Simulation summary

According to DFT-r2SCAN, Ti3PbC2 (P63/mmc, No. 194) has a unit cell volume (Z = 2) of 164.2 Å³.
According to DFT-PBEsol, MnZnGe (P4/nmm, No. 129) (remark: not the ground state) has a unit cell volume (6 atoms) of 84.46 Å³.
At the PET-OMAD-S (machine-learned potential) level, La3Pt3P2 (Cmcm) shows a unit cell volume of 699.5 Å³ and a number of atoms in the cell of 32.
According to DFT-r2SCAN, Al2Y (I4/mmm, No. 139) has a unit cell volume of 125.7 Å³ and a number of formula units Z of 2.
According to DFT-PBEsol, Sc4Au4SnGe3 (P-43m, No. 215) has a unit cell volume of 244.8 Å³ and a number of formula units Z of 1.
According to DFT-r2SCAN, CaScCF (P4/nmm, No. 129) has a unit cell volume of 150.2 Å³, a number of atoms in the cell of 8 and a volume per atom of 18.78 Å³.
At the PBE+D3(BJ) level, AlB7N8 (Amm2) shows a unit cell volume (Z = 2) of 306.4 Å³ and a volume per atom of 9.575 Å³.
According to MACE-MPA-0 (machine-learned potential), Zr6RuSe (P-1, No. 2) has a unit cell volume of 172.6 Å³ and a number of formula units Z of 1.